According to GGA-PBEsol, LiK2BiBr6 [R-3, no. 148] (same cell size and shape as LiK2BiCl6) has a lowest zone-center optical phonon frequency (negative if imaginary) of 11.65 1/cm.